First-principles data

formula	space group	case	method	result
Cr7 Ga1	I4/mmm	-	SevenNet-0 (machine-learned potential)	shear modulus (Hill average) 24.09 GPa; Young's modulus (Hill average) 68.33 GPa; elastic constant C11 258.3 GPa; elastic constant C12 214.6 GPa; elastic constant C13 143.6 GPa; elastic constant C33 112.7 GPa
Ga1 Ge1 Rh2 Y1	P4/nmm	in the YRh2GaSi lattice	MACE-MPA-0 (machine-learned potential)	shear modulus (Hill average) 28.34 GPa; Young's modulus (Hill average) 79.95 GPa; elastic constant C11 183.4 GPa; elastic constant C12 111.3 GPa; elastic constant C13 142.5 GPa; elastic constant C33 196.6 GPa
LaYC4	P4/nmm	2 + 2 superlattice	PET-OMat-S (machine-learned potential)	shear modulus (Hill average) 27.51 GPa; Young's modulus (Hill average) 75.55 GPa; Poisson's ratio (Hill average) 0.373
CaAs3	C2/m	-	PET-MAD-S 1.6 (machine-learned potential)	shear modulus (Hill average) 18.41 GPa; Young's modulus (Hill average) 48.38 GPa; Poisson's ratio (Hill average) 0.314; longitudinal speed of sound in a polycrystal 3.794 km/s; transverse speed of sound in a polycrystal 1.977 km/s; elastic Debye temperature 230.5 K
Al3 Ga1 In2 Sb6	P-4m2	-	PET-OMAD-S+D3(BJ) (machine-learned potential)	shear modulus (Hill average) 24.41 GPa; Young's modulus (Hill average) 63.31 GPa; elastic constant C11 91.37 GPa; elastic constant C12 22.96 GPa; elastic constant C13 41.64 GPa; elastic constant C33 72.18 GPa
In5Ga2As7	R3m	-	PET-OMat-S (machine-learned potential)	shear modulus (Hill average) 27.25 GPa; Young's modulus (Hill average) 69.43 GPa; elastic constant C11 91.68 GPa; elastic constant C12 32.95 GPa; elastic constant C13 27.62 GPa; elastic constant C33 100.8 GPa
Br2 Cl1 La1	Cmcm	-	HISS	shear modulus (Hill average) 6.56 GPa; Young's modulus (Hill average) 16.50 GPa; highest zone-centre vibration of the computed cell 230.7 cm⁻¹; Poisson's ratio (Hill average) 0.258; longitudinal speed of sound in a polycrystal 2.189 km/s; transverse speed of sound in a polycrystal 1.251 km/s
Al2 Mg2 S3 Te2	P-3m1	-	MACE-MPA-0+D3(BJ) (machine-learned potential)	shear modulus (Hill average) 18.99 GPa; Young's modulus (Hill average) 49.16 GPa; elastic constant C11 87.56 GPa; elastic constant C12 34.36 GPa; elastic constant C13 15.03 GPa; elastic constant C33 63.97 GPa